Simulation summary

compound; space group; case; theory; result
ScVB4; P6/mmm, #191; -; PBEsol+DMFT; "maximum PM-phase persistent d-shell moment 0.049 μB; max. d-shell μ_inst 1.766 μB; mass enhancement m*/m 1.112"
MnPtO4; P-1, #2; -; PBEsol+DMFT; "maximum PM-phase persistent d-shell moment 3.032 μB; max. d-shell μ_inst 3.220 μB"
K2MnGeF6; R-3, #148; +2% isotropic strain within the (0001) plane; PBEsol+DMFT; "maximum PM-phase persistent d-shell moment 4.911 μB; max. d-shell μ_inst 4.920 μB"
Ti2CrCN2; Immm, #71; -; PBEsol+DMFT; "maximum PM-phase persistent d-shell moment 1.939 μB; max. d-shell μ_inst 2.493 μB"
RhCo2Ni2Al5; P4/mmm, #123; -; PBEsol+DMFT; "maximum PM-phase persistent d-shell moment 0.207 μB; max. d-shell μ_inst 1.331 μB; mass enhancement m*/m 1.331"
BaIrRh2In4; R-3m, #166; +4.5% biaxial strain in (11-20), no Poisson relaxation; PBEsol+DMFT; "maximum PM-phase persistent d-shell moment 0.070 μB; max. d-shell μ_inst 1.150 μB; mass enhancement m*/m 1.064"
MoIrCo2; P4/mmm, #123; neutral antisite Ir on the Mo sublattice (IrMo), 32-site supercell; PBEsol+DMFT; "maximum PM-phase persistent d-shell moment 0.384 μB; max. d-shell μ_inst 1.768 μB"
MnFe2In3; Cmmm, #65; -; PBEsol+DMFT; "maximum PM-phase persistent d-shell moment 3.203 μB; max. d-shell μ_inst 3.411 μB"
Nb5Te4; I4/m; (101) surface, 3.4 Å film; PBEsol+DMFT; "maximum PM-phase persistent d-shell moment 0.139 μB; max. d-shell μ_inst 1.745 μB; mass enhancement m*/m 1.128"
NbAuGa; P-6m2, #187; -; PBEsol+DMFT; "maximum PM-phase persistent d-shell moment 0.182 μB; max. d-shell μ_inst 1.774 μB; mass enhancement m*/m 1.158"
MgHfZr6; P4/mmm, #123; Mn atom occupying a Zr lattice site (MnZr) (next to 4 Hf and 8 Zr), 1 out of 24; PBEsol+DMFT; "maximum PM-phase persistent d-shell moment 3.636 μB; max. d-shell μ_inst 3.784 μB"
Ta2PtPd; Cmmm, #65; +0.5% isotropic strain within the (001) plane; PBEsol+DMFT; "maximum PM-phase persistent d-shell moment 0.036 μB; max. d-shell μ_inst 0.826 μB; mass enhancement m*/m 1.009"